Simulation summary

compound & symmetry & system & theory & remark & density of states within about 0.4 eV of the Fermi level [states/eV per atom] \\
\hline
Ti2Ge & I4/mcm & - & MS2 & doubtful: the average over energy may be far from the value at the Fermi level itself, and can even change the other way & 0.597 \\
TiMo6Al & C2/m, No. 12 & neutral Mo-site vacancy (next to 2 Al, 4 Mo and 2 Ti), cell size N_atoms = 24 & MS1 & - & 0.749 \\